Calculated properties

SrPdIn2Sn (space group I4mm) by HSE06 => calculated band gap 0.00 eV
Bi2(SO4)3 (bismuth sulfate) (space group R-3, no. 148) by r²SCAN shifted to the HSE06 gap => n(E ⊥ c) at 589 nm 1.72, real part of the refractive index for E ∥ c at 589 nm 1.71
Cu1 Ir1 Zn2 (space group I4/mmm, no. 139) by r²SCAN => mean atoms-in-molecules (AIM) charge on Ir -0.99 e, mean atoms-in-molecules (AIM) charge on Cu 0.12 e, mean atoms-in-molecules (AIM) charge on Zn 0.43 e
Ag2 Ca1 Se2 (space group P-3m1, no. 164), Bi dopant on a Ca site, sublattice concentration 1/6 by r²SCAN => energy of substitution 5.07 eV
Co1 F6 Ti1 (space group R-3, no. 148) by r²SCAN+U => energy above the convex hull 0.0 meV atom⁻¹, theoretical density 3.50 g/cm³
B2 N2 Sn1 Zr4 (space group P-6m2, no. 187), (10-13)-oriented surface by r²SCAN => surface energy 1.73 J/m²
Na3MoF6 (space group P21/c) by r²SCAN+U => energy above the convex hull 0.0 meV atom⁻¹, theoretical density 3.53 g/cm³
Ag1 Cu1 F6 Pt1 (space group P4_2nm, no. 102) by r²SCAN => ΔH_f -1.43 eV/atom
La2Pt3GaAl4 (space group P-4m2) by r²SCAN => average atomic basin volume of lanthanum from Bader analysis 21.5 Å^3, average atomic basin volume of platinum from Bader analysis 33.0 Å^3, average atomic basin volume of gallium from Bader analysis 22.2 Å^3, average atomic basin volume of aluminum from Bader analysis 8.3 Å^3
As2 Pb2 S1 Te4 (space group R3m, no. 160) by HSE06 => calculated band gap 0.22 eV
SnTe (tin telluride) (space group Cmcm, no. 63) by HSE06 => calculated direct band gap 0.86 eV, calculated band gap including spin-orbit coupling 0.11 eV, calculated smallest direct gap including spin–orbit coupling (SOC) 0.68 eV [experiment: SnTe (NaCl type, Fm-3m): band gap 0.18 eV (at L), band gap 0.3 eV]
Ag1 Br3 Cl1 Tl2 (space group Amm2, no. 38) by r²SCAN+rVV10 => m_e* 1.90 m_e